{"compound": "AlB2N2P", "space_group": "P3m1", "method": "DFT (r2SCAN)", "cell volume (12 atoms) [Å³]": 113.6}
{"compound": "In2Se5", "space_group": "I4/m", "method": "r2SCAN+rVV10", "cell volume [Å³]": 377.7, "number of formula units Z": 2, "volume per atom [Å³]": 26.98}